{"formula": "NaLi₂PH₂", "sg": "Pmc2₁, No. 26", "xc": "G₀W₀@r2SCAN (without spin-orbit coupling, for such light atoms)", "calculated direct bandgap E_g,dir (G0W0 with SOC) [eV]": 3.89, "calculated energy of the minimum direct gap above E_g in G₀W₀ with SO coupling [eV]": 0.20}
{"formula": "K2P2S6", "sg": "Immm", "xc": "G₀W₀@r2SCAN", "calculated direct bandgap E_g,dir (G0W0 with SOC) [eV]": 3.58, "calculated energy of the minimum direct gap above E_g in G₀W₀ with SO coupling [eV]": 0.02}
{"formula": "inverse perovskite LiSrH₃", "xc": "G₀W₀@r2SCAN (with r2SCAN's spin-orbit coupling added)", "calculated direct bandgap E_g,dir (G0W0 with SOC) [eV]": 5.13, "calculated energy of the minimum direct gap above E_g in G₀W₀ with SO coupling [eV]": 1.19}
{"formula": "Ta₂NbN₃S₃", "sg": "P1̄, No. 2", "xc": "G₀W₀@r2SCAN (with r2SCAN's spin-orbit coupling added)", "calculated direct bandgap E_g,dir (G0W0 with SOC) [eV]": 1.50, "calculated energy of the minimum direct gap above E_g in G₀W₀ with SO coupling [eV]": 0.00}
{"formula": "AgI-IV", "xc": "G₀W₀@r2SCAN (with r2SCAN's spin-orbit coupling added)", "calculated direct bandgap E_g,dir (G0W0 with SOC) [eV]": 2.52, "calculated energy of the minimum direct gap above E_g in G₀W₀ with SO coupling [eV]": 0.00}
{"formula": "Ca₂SBr₂", "sg": "P3̄m1, No. 164", "xc": "G₀W₀@r2SCAN (with r2SCAN's spin-orbit coupling added)", "calculated direct bandgap E_g,dir (G0W0 with SOC) [eV]": 6.55, "calculated energy of the minimum direct gap above E_g in G₀W₀ with SO coupling [eV]": 0.58}
{"formula": "Y(CO3)Cl", "sg": "P-6m2", "xc": "G₀W₀@r2SCAN (with r2SCAN's spin-orbit coupling added)", "calculated direct bandgap E_g,dir (G0W0 with SOC) [eV]": 8.02, "calculated energy of the minimum direct gap above E_g in G₀W₀ with SO coupling [eV]": 0.00}
{"formula": "CsNaTe", "sg": "P4/nmm, No. 129", "xc": "G₀W₀@r2SCAN (with r2SCAN's spin-orbit coupling added)", "calculated direct bandgap E_g,dir (G0W0 with SOC) [eV]": 3.71, "calculated energy of the minimum direct gap above E_g in G₀W₀ with SO coupling [eV]": 0.10}
{"formula": "TlLaSe₂", "sg": "R3̄m, No. 166", "xc": "G₀W₀@r2SCAN (with r2SCAN's spin-orbit coupling added)", "calculated direct bandgap E_g,dir (G0W0 with SOC) [eV]": 2.75, "calculated energy of the minimum direct gap above E_g in G₀W₀ with SO coupling [eV]": 0.35}
{"formula": "α-CdCrO₄", "xc": "G₀W₀@r2SCAN (with r2SCAN's spin-orbit coupling added)", "calculated direct bandgap E_g,dir (G0W0 with SOC) [eV]": 4.17, "calculated energy of the minimum direct gap above E_g in G₀W₀ with SO coupling [eV]": 0.04}
{"formula": "epsilon-VO(PO₄)", "sg": "Cc, No. 9", "xc": "G₀W₀@r2SCAN", "calculated direct bandgap E_g,dir (G0W0 with SOC) [eV]": 3.76, "calculated energy of the minimum direct gap above E_g in G₀W₀ with SO coupling [eV]": 0.02}
{"formula": "KCdBS₃", "sg": "P1, No. 1", "xc": "G₀W₀@r2SCAN (with r2SCAN's spin-orbit coupling added)", "calculated direct bandgap E_g,dir (G0W0 with SOC) [eV]": 3.93, "calculated energy of the minimum direct gap above E_g in G₀W₀ with SO coupling [eV]": 0.13}